DFT results

ZnRh2Ti in #123 was studied in DFT-r2SCAN, where its interband ε2 (3 eV) equals 24 and its interband ε2 (5 eV) equals 12.